PET-MAD-S 1.6 (machine-learned potential) run on rhombohedral GeTiO3 (R-3, #148) finished: unit cell volume (hexagonal axes) = 421.4 Å³, number of atoms in the cell = 30
HSE06 run on rhombohedral ditungsten trioxide (R-3c, #167) finished: unit cell volume (hexagonal axes, Z = 6) = 313.2 Å³
r²SCAN+rVV10 run on CsCl-type TaRu finished: unit cell volume (2 atoms) = 31.35 Å³
r²SCAN+D3(BJ) run on hexagonal Ca3Zn (P-6m2, #187) finished: unit cell volume (4 atoms) = 140.9 Å³
PBEsol run on trigonal Ir2In3 (P-3m1, #164) finished: unit cell volume = 95.85 Å³, number of formula units Z = 1
MACE-MPA-0 (machine-learned potential) run on cubic aluminum monotelluride (Fm-3m, #225) finished: unit cell volume (Z = 4) = 203.1 Å³
PBEsol run on tetragonal ordered PbHf0.5Ti0.5O3 (P4mm, #99) finished: unit cell volume = 133.4 Å³, number of atoms in the cell = 10, volume per atom = 13.34 Å³
rev-vdW-DF2 run on orthorhombic carbon subsulfide (Cmce, #64) finished: unit cell volume = 410.5 Å³, number of formula units Z = 4
PBEsol run on hexagonal Ti6Al2P (P-62m, #189) finished: unit cell volume = 142.6 Å³, number of atoms in the cell = 9
rev-vdW-DF2 run on trigonal Ga5Al3Te3Se5 (P3m1, #156) finished: unit cell volume = 435.5 Å³, number of formula units Z = 1
SevenNet-l3i5 (machine-learned potential) run on IrPt4 (I4/m) finished: unit cell volume = 154.0 Å³, number of formula units Z = 2, volume per atom = 15.40 Å³
PET-MAD-S 1.6 (machine-learned potential) run on orthorhombic TiCuAl4 (Cmme, #67) finished: unit cell volume (24 atoms) = 383.2 Å³, volume per atom = 15.97 Å³